PET-OMAD-S (machine-learned potential) run on SnPdMgLi in F-43m, cubic finished: volume of the unit cell (Z = 4) = 265.3 Å³
r²SCAN run on TiTa2Nb2 in C2/m finished: cell volume V (10 atoms) = 178.5 Å³
r²SCAN run on ReTmBa2O6 in Fm-3m, cubic finished: conventional cell volume (40 atoms) = 576.0 Å³
r2SCAN+U run on FeCuYSrO5 in P4mm, tetragonal finished: conventional cell volume (Z = 1) = 111.9 Å³
HSE06 run on TiBAsO6 in P2, monoclinic finished: unit-cell volume = 229.7 Å³, number of formula units Z = 2
r2SCAN+D3(BJ) run on Bi4Te3SeS2 in Cm finished: volume of the unit cell = 618.7 Å³, number of atoms in the cell = 20
r²SCAN run on Ba3OBr4 in Amm2, orthorhombic finished: conventional cell volume (Z = 2) = 542.1 Å³
PET-OMAD-S (machine-learned potential) run on TiBaSb2 in Cmcm, orthorhombic finished: unit cell volume (16 atoms) = 479.1 Å³
r2SCAN+rVV10 run on Ba6ZrO8 in Fm-3m finished: unit cell volume = 1235 Å³, number of atoms in the cell = 60
HSE06 run on CuSc5Se5S3 in Cm, monoclinic finished: cell volume V = 647.2 Å³, number of atoms in the cell = 28
r²SCAN run on Ta5Se4 in I4/m, tetragonal finished: unit-cell volume (Z = 2) = 333.5 Å³
LDA run on CrMo2VO6 in R3, rhombohedral finished: unit cell volume (hexagonal axes, Z = 3) = 283.2 Å³, volume per atom = 9.439 Å³
r²SCAN run on Ba2CaRuFe2O9 in P-3m1 finished: conventional cell volume = 183.0 Å³, number of formula units Z = 1, volume per atom = 12.20 Å³
r2SCAN+D4 run on NbTaSe in P4/nmm, tetragonal finished: cell volume (6 atoms) = 114.1 Å³
GGA-PBEsol run on BiMgCsBr6 in P312, trigonal finished: unit cell volume (Z = 1) = 354.8 Å³
r²SCAN run on CdLa in Pmma, orthorhombic finished: volume of the conventional unit cell = 119.9 Å³, number of formula units Z = 2
HSE06 run on Mg3Zr2TaZn3Sn3 in P-1 finished: volume of the conventional unit cell = 228.7 Å³, number of atoms in the cell = 12
r²SCAN run on CuAcO3 in Pm-3m, cubic finished: volume of the unit cell = 59.95 Å³, number of formula units Z = 1
MACE-MPA-0 (machine-learned potential) run on AgAl in Pmmn finished: unit cell volume = 67.00 Å³, number of formula units Z = 2, volume per atom = 16.75 Å³
N12 run on IrCaRbH6 in F-43m, cubic finished: volume of the unit cell = 450.5 Å³, number of atoms in the cell = 36, volume per atom = 12.51 Å³
GGA-PBEsol run on MgCoCu2B in P4/mmm finished: conventional cell volume = 58.64 Å³, number of atoms in the cell = 5
r²SCAN run on Mn5Si3B in P6_3/mcm, hexagonal finished: volume of the unit cell (Z = 2) = 205.2 Å³
PET-OMat-S (machine-learned potential) run on GeTe in P6_3/mmc, hexagonal finished: unit-cell volume (Z = 2) = 110.9 Å³, volume per atom = 27.71 Å³
GGA-PBEsol run on Al2ScN3 in Immm, orthorhombic finished: unit-cell volume = 111.9 Å³, number of formula units Z = 2
LDA run on ordered In0.5Ga0.5Se0.5Te0.5 in P3m1, trigonal finished: unit-cell volume = 229.3 Å³, number of atoms in the cell = 8, volume per atom = 28.66 Å³
EAM (force field) run on Ni2PdFe in R3m, rhombohedral finished: conventional cell volume (hexagonal axes) = 147.0 Å³, number of formula units Z = 3
r2SCAN+SOC run on WV2Si6 in C222, orthorhombic finished: unit-cell volume = 230.5 Å³, number of formula units Z = 2
GGA-PBEsol run on wurtzite MgTe in P6_3mc, hexagonal finished: unit cell volume = 133.4 Å³, number of formula units Z = 2
r²SCAN run on CrCm6O12 in R-3, rhombohedral finished: volume of the conventional unit cell (hexagonal axes, 57 atoms) = 801.4 Å³
GGA-PBEsol run on HgCsSb in R3m, rhombohedral finished: volume of the unit cell (hexagonal axes, Z = 3) = 373.7 Å³
PET-OMAD-S (machine-learned potential) run on TaZr2N3 in C2/m, monoclinic finished: unit-cell volume = 135.5 Å³, number of formula units Z = 2
r2SCAN+rVV10 run on Pb3S in P4/nmm finished: unit-cell volume = 2278 Å³, number of formula units Z = 20